DFT results

MoBO3 (P-62c)
functional: r2SCAN
magnetic moment per formula unit: 0.00 μB

rhombohedral ReMn3H6 (R-3m, #166)
functional: r2SCAN+rVV10
magnetic moment per formula unit: 0.00 μB

tetragonal Eu3In2O5F2 (I4/mmm, #139)
functional: r2SCAN
remark: another spin order may be lower
magnetic moment per formula unit: 20.88 μB

BaNd2MnSeS4 (I4/mcm)
functional: r2SCAN
remark: 4f moments left out
magnetic moment per formula unit: 0.00 μB

tetragonal Fe5Ga4Si (P4/mmm, #123)
functional: BEEF-vdW
remark: another spin order may be lower
magnetic moment per formula unit: 2.12 μB

tetragonal Co5WSi4 (P4/mmm, #123)
functional: TM
remark: another spin order may be lower
magnetic moment per formula unit: 3.94 μB

rhombohedral NbBe3 (R-3m, #166)
functional: r2SCAN
magnetic moment per formula unit: 0.00 μB

trigonal YMn2O6 (P-31m, #162)
functional: HSE06
magnetic moment per formula unit: 5.00 μB